r²SCAN gives orthorhombic LuNiC2 (Amm2) a magnetic moment of 0.00 μB/formula unit.